{"compound": "InLaCa", "space_group": "P3m1, No. 156", "method": "r2SCAN meta-GGA", "N(EF) [per eV per atom]": 0.13}
{"compound": "vanadium digermanide", "space_group": "I4/mmm, No. 139", "system": "+3.6% shear strain between [001] and [110]", "method": "GGA-PBEsol", "lowest optical-branch frequency at the BZ center (negative for an imaginary mode) [cm^-1]": 172.3}
{"compound": "cesium hexafluorohafnate", "space_group": "P-3m1, No. 164", "system": "H interstitial (H_i)", "method": "DD-RSH-CAM", "charge-state transition level (+/−) referenced to the VBM [eV]": 9.31, "charge-state transition level (+/−) under the CBM [eV]": 4.21}
{"compound": "Sn2Pd4YCa", "space_group": "P-6m2, No. 187", "method": "r2SCAN meta-GGA", "formation energy [eV per atom]": -0.83}
{"compound": "Al2GaIn2Sb5", "space_group": "Imm2, No. 44", "method": "HSE06 hybrid DFT", "calculated bandgap energy [eV]": 0.99}
{"compound": "TbCu4In", "space_group": "F-43m", "system": "(110) surface, ending in half a plane of Cu over TbCu2In", "method": "r2SCAN meta-GGA", "work function Φ [eV]": 4.14}
{"compound": "tin dioxide", "system": "Ti interstitial migration, rutile, +3 charge state, unpaired electrons: 1", "method": "CCSD(T) embedded in RPA+", "remark": "At the lowest form or the saddle a carrier is only weakly bound, and spreads over much of the supercell; this method missed its lab check", "barrier height for migration in the [0 0 1] direction [eV]": 1.06}
{"compound": "Sm/CdZnTe2(001) interface", "method": "r2SCAN meta-GGA", "interfacial energy γ [J/m2]": -2.35}
{"compound": "GaMnBiO5", "space_group": "Pbam, No. 55", "method": "Boltzmann equation in r2SCAN+U", "proportion of κ_lat due to intermode phonon tunnelling at 300 K (Boltzmann transport, r²SCAN+U) [%]": 11.21, "average frequency-normalised phonon broadening at 300 K at the r2SCAN+U level [%]": 2.0}
{"compound": "hexagonal mercury(II) oxide", "method": "r2SCAN with spin–orbit coupling", "relaxation-time-normalized electrical conductivity of the undoped crystal parallel to the a axis at 900 K [×10¹⁸ per Ω m s]": 0.00073, "undoped electrical conductivity over relaxation time along the c axis at 900 K [×10¹⁸ per Ω m s]": 0.0018}
{"compound": "Tl3Ti2", "space_group": "Fdd2, No. 43", "system": "+1.2% shear strain between [001] and [010]", "method": "GGA-PBEsol", "DOS within ~0.2 eV of EF [states/eV per atom]": 0.716, "strain-induced change in total energy [meV/atom]": 0.343, "shearing stress [GPa]": 0.435}
{"compound": "amorphous Nb0.8Hf0.2O1.75N0.44/GaN gate stack", "method": "r2SCAN with hybrid band edges", "remark": "a learned potential made the glass", "valence-edge offset (barrier for holes) [eV]": 0.014}
{"compound": "Ti3ScMg2S8", "space_group": "R-3m, No. 166", "method": "HSE06 hybrid DFT", "largest sphere-integrated Ti moment magnitude [Bohr magnetons]": 0.82}
{"compound": "PbC10N2H8Br2", "space_group": "C2/m, No. 12", "system": "p-type transport", "method": "r2SCAN with spin–orbit coupling", "S at carrier concentration 1e+18 cm⁻³ and T = 300 K [μV K⁻¹]": 687, "S at carrier concentration 1e+19 cm⁻³ and T = 300 K [μV K⁻¹]": 489, "S at carrier concentration 1e+20 cm⁻³ and T = 300 K [μV K⁻¹]": 292, "S at carrier concentration 1e+21 cm⁻³ and T = 300 K [μV K⁻¹]": 105}
{"compound": "IrNd2LiO6", "space_group": "P21/c, No. 14", "method": "r2SCAN meta-GGA", "θCW without 4f moments [K]": 13}
{"compound": "AuSb2O6", "space_group": "P42/mnm, No. 136", "method": "HSE06 hybrid DFT", "calculated smallest direct gap [eV]": 0.18}
{"compound": "Na5LiC6O12", "space_group": "P-1, No. 2", "method": "r2SCAN+rVV10", "atomic volume [Å³/atom]": 10.9}
{"compound": "AuPtMgBa2", "space_group": "P4/nmm, No. 129", "method": "r2SCAN meta-GGA", "average Bader volume of Ba [Å^3]": 30.6, "average Bader volume of Mg [Å^3]": 8.2, "average Bader volume of Pt [Å^3]": 41.0, "average Bader volume of Au [Å^3]": 48.8}
{"compound": "Cr3RbF9", "space_group": "P6/mmm, No. 191", "method": "r2SCAN+U", "bare Drude plasma energy [eV]": 1.91, "minimum principal-axis bare plasma energy ħω_p,min [eV]": 0.31, "lowest plasmon energy [eV]": 2.32, "width Δ(ħω) of the transparency band above the plasmon [eV]": 5.36, "solar energy absorption of an opaque layer [%]": 75, "luminous transmittance of a 10 nm thick film [%]": 99}
{"compound": "CuNi2Se2O6Cl2", "space_group": "C2/m, No. 12", "method": "r2SCAN+U+rVV10 shifted to the HSE06 gap", "long-wavelength index of refraction": 1.96, "high-frequency relative permittivity": 3.85, "refractive index n (λ = 589 nm)": 2.01, "long-wavelength Δn": 0.132, "589 nm birefringence": 0.151, "Abbe value": 28}
{"compound": "V3SiGe5", "space_group": "C2", "method": "OFR2", "remark": "doubtful: it includes the strain energy of another functional's geometry", "formation energy [eV per atom]": -0.18}
{"compound": "Zn3PtY3Si2", "system": "film with its surfaces parallel to the (10-10) planes, about 12 Å thick (on the ordered crystal's own axes), with La for the outermost Y", "method": "AM05", "work function Φ [eV]": 2.09}
{"compound": "palladium selenite", "space_group": "P21/m, No. 11", "system": "H interstitial (H_i)", "method": "HSE06 hybrid DFT", "charge-state transition level (+/0) referenced to the VBM [eV]": 1.20, "charge-state transition level (+/0) under the CBM [eV]": 1.64, "charge-state transition level (0/−) referenced to the VBM [eV]": 2.60, "charge-state transition level (0/−) under the CBM [eV]": 0.24}
{"compound": "TbZn(110) on a Ra(100) substrate, fit 2", "method": "r2SCAN+rVV10", "ideal work of separation [J/m2]": 1.08, "shortest interatomic distance across the interface [Å]": 3.20, "work function difference (TbZn minus Ra) [eV]": 1.41}
{"compound": "Mn2V", "space_group": "I4/mmm, No. 139", "method": "r2SCAN meta-GGA", "formation energy [eV per atom]": -0.16}
{"compound": "InZnBiS4", "space_group": "Imma, No. 74", "system": "conduction-band electrons", "method": "r2SCAN with spin–orbit coupling", "remark": "The undoped crystal's own electrons and holes change the coefficient by 10 μV/K or more up to 10¹⁸ per cm³ at 900 K, and the second set's often at heavier doping and lower temperature too. Those values hang on the gap, and on giving electrons and holes the same relaxation time. r2SCAN usually makes a gap too narrow. HSE06 gives these bands a gap of 1.20 eV", "(S²σ/τ)_max at T = 300 K [×10¹⁰ W/(m K² s)]": 2.6, "(S²σ/τ)_max at T = 600 K [×10¹⁰ W/(m K² s)]": 10, "(S²σ/τ)_max at T = 900 K [×10¹⁰ W/(m K² s)]": 22}
{"compound": "InSc2N", "space_group": "P63/mmc, No. 194", "method": "r2SCAN meta-GGA", "remark": "metallic, and in good metals electrons carry most of the heat", "electronic thermal conductivity from the Wiedemann–Franz law at 300 K [W/m-K]": 34, "Pugh's ratio B/G": 1.44, "longitudinal sound velocity vL [km/s]": 6.28, "transverse speed of sound [km/s]": 3.77, "mean sound speed [km/s]": 4.17, "Debye characteristic temperature [K]": 482, "minimum lattice contribution to the thermal conductivity [W/m-K]": 1.2}
{"compound": "margarosanite (PbCa2Si3O9)", "system": "at 600 K", "method": "r2SCAN meta-GGA", "median free path of the heat carriers [nm]": 7.7, "median velocity of the phonons responsible for heat conduction [km/s]": 2.2, "median lifetime of the phonons responsible for heat conduction [ps]": 3.5}
{"compound": "magnesium germanide", "space_group": "P4/nmm, No. 129", "system": "substitutional Al impurity at the Mg site (AlMg) (12-fold site), 1 in 16", "method": "SOGGA11", "energy of substitution [eV]": 0.28}
{"compound": "Ga2MnTeS3", "space_group": "P1, No. 1", "method": "r2SCAN shifted to the HSE06 gap", "n at 589 nm along the indicatrix axis 23° from the crystallographic c axis": 2.59, "index of refraction at 589 nm along a principal axis tilted 33° from a": 2.60, "index of refraction at 589 nm along a principal axis tilted 47° from b": 2.65}
{"compound": "RuCoMn6", "space_group": "Cmmm, No. 65", "method": "r2SCAN+DMFT at 600 K with a fixed double counting", "magnetic-ion contribution to the states at the poorer edge of the DMFT gap (0 if there is no gap or a wide band sets it) [%]": 0.00, "DMFT average long-lived local moment per Mn atom [Bohr magnetons]": 2.85}
{"compound": "Fm-3m PbS(110) on P4mm PbTiO3(210), fit 3", "method": "r2SCAN+rVV10", "shortest interatomic distance across the interface [Å]": 2.27, "interface dipole [eV]": -0.260}